Computed values

## Sc2B in P-3m1
HSE06+D3(BJ) results
energy of formation: 0.0 eV per atom

## LiTcF5 in C2/c
r2SCAN results
energy above hull: 19 meV/atom
cohesive energy: 4.40 eV/atom
density: 3.48 g/cm³

## Rb3Fe(PO4)2 in C2/m
r²SCAN+U results
calculated least direct gap: 2.33 eV

## Cs2AgNbTe4 in C2
r²SCAN+rVV10 results
density: 5.06 g/cm³
energy above competing phases: 6 meV/atom
cohesive energy: 3.50 eV/atom

## HfGa2 in I41/amd
r2SCAN results
unscreened plasma energy of free electrons: 4.25 eV
least unscreened plasma energy over polarisations: 3.57 eV
lowest plasmon: 15.98 eV
sunlight absorbed by an opaque piece: 41 %
daylight through a 10 nm film: 16 %
width of hyperbolic range: 0.00 eV

## CaBi3O6 in R-3
r²SCAN + SOC results
remark: The undoped crystal's own electrons and holes change the coefficient by 10 μV/K or more up to 10²¹ per cm³ at 300 K, up to 10²¹ at 600 K and up to 10²¹ at 900 K, and the second set's often at heavier doping and lower temperature too. Those values hang on the overlap, and on giving electrons and holes the same relaxation time. r2SCAN can close a real gap. HSE06 gives these bands no gap
undoped carriers of each sign (300 K): 2e+21 per cm³
undoped carriers of each sign (600 K): 2e+21 per cm³
undoped carriers of each sign (900 K): 2.1e+21 per cm³

## CaMgTaN3 in P21/m, (100) surface, 11.5 Å film
r2SCAN results
surface electron affinity: 1.9 eV

## KZn2Br5 in P21/m
r²SCAN+rVV10 results
mean electron mass: 0.34 electron masses

## Na2FeN2 in Ibam
r2SCAN results
net moment: 0.0 μB per atom

## MoRh2Pd in Pmmn
r2SCAN results
energy of formation: -0.2 eV per atom

## BaWO4 in P21/c, Ba self-interstitial (Ba_i)
r²SCAN with HSE06 band edges results
remark: further charges may be stable
zero phonon line (hole capture at charge +1): 3.85 eV
relaxation energy (hole capture at charge +1): 0.92 eV
mean phonon energy (hole capture at charge +1): 78 meV
lower bound on the Huang Rhys factor (hole capture at charge +1): 11.8
classical barrier to nonradiative capture (hole capture at charge +1): 2.34 eV
emission peak if radiative (hole capture at charge +1): 2.93 eV

## 2H-LaBr2
r²SCAN+rVV10 results
shear modulus: 12 GPa
Young's modulus: 30 GPa

## Cu6TaNbS8 in P-4m2
r2SCAN results
field gradient Vzz (Ta): -0.26 ×10²¹ V/m²
field gradient's asymmetry (Ta): 0.00
quadrupole coupling size (Ta): 20.1 MHz
highest NQR line (Ta): 4.31 MHz
field gradient Vzz (Nb): 0.102 ×10²¹ V/m²
field gradient's asymmetry (Nb): 0.00

## CoTeSe in P213
r2SCAN results
volume: 19 Å³ per atom

## CuAu-type CuInS2, N atom occupying a S lattice site (N_S)
r²SCAN with HSE06 band edges results
transition level above valence band (0/-1): 0.17 eV
transition level below conduction band (0/-1): 0.95 eV

## Tl2PoCl6 in P21/c
r²SCAN+rVV10 results
calculated least direct gap: 3.60 eV
calculated band gap with spin-orbit coupling: 2.42 eV